Simulation summary

Compound	Space group	Functional	E_form [eV atom⁻¹]
Ta2Nb2Pt	Cm	RPA@r²SCAN	-0.23